{"compound": "SrB6 (100)", "space_group": "No. 221", "system": "top layer Sr, then B and, on the other side, top layer B, then 4 B", "method": "r²SCAN", "mean E_surf [J/m2]": 2.39, "average isotropic surface stress (positive = tensile) [N/m]": -1.3}
{"compound": "BiIn3Te2 (101)", "space_group": "No. 139", "system": "top layer Bi, then In and, on the other side, top layer In, then Te, In and Te", "method": "r²SCAN+rVV10", "mean E_surf [J/m2]": 0.56, "average isotropic surface stress (positive = tensile) [N/m]": 0.6}
{"compound": "Pb3SnTe4", "space_group": "P4/mmm", "system": "(111) surface, ending in PbTe over PbTe and SnTe and, on the other side, ending in PbTe over SnTe", "method": "r²SCAN+rVV10", "mean E_surf [J/m2]": 0.38, "average isotropic surface stress (positive = tensile) [N/m]": 0.0}
{"compound": "NiIr2 (001)", "space_group": "No. 71", "system": "top layer Ni, then Ir and, on the other side, top layer Ir, then Ir", "method": "r²SCAN", "mean E_surf [J/m2]": 2.74, "average isotropic surface stress (positive = tensile) [N/m]": 1.9}
{"compound": "cubic Laves phase HfW2 (100)", "system": "top layer Hf, then 2 W and, on the other side, top layer 2 W, then Hf", "method": "r²SCAN", "mean E_surf [J/m2]": 3.48, "average isotropic surface stress (positive = tensile) [N/m]": 3.0}
{"compound": "TiRuSi", "space_group": "Ima2", "system": "(011) surface, ending in 2 Ru over 2 Si and Ti and, on the other side, ending in Si over Ti2Ru2", "method": "r²SCAN", "mean E_surf [J/m2]": 2.69, "average isotropic surface stress (positive = tensile) [N/m]": 2.5}
{"compound": "Th2Zn17-type Y2Co17 (11-20)", "system": "top layer half a plane of Co, then Co and, on the other side, top layer half a plane of Co, then Y2Co5", "method": "r²SCAN", "mean E_surf [J/m2]": 2.26, "average isotropic surface stress (positive = tensile) [N/m]": 1.5}